DFT results

[MS0] CsMnFeO6 (P312) (remark: another spin order may be lower): total spin moment per formula unit = 4.00 μB
[r2SCAN] NiRuSi2 (P21): total magnetization per formula unit = 0.00 μB